Computed values

1. BiSnCu2 (space group P-3m1, #164), 25% unlike-species pairs, P-3m1 ordering: r²SCAN volume 20 Å³ per atom
2. ordered Ga0.5Al0.5As0.25Sb0.75 (space group Fmm2, #42), Amm2-ordered: r²SCAN volume 27 Å³ per atom